RbLa2CuSe4 in Cmcm by DFT-HSE06 → unit cell volume 951.7 Å³, number of atoms in the cell 32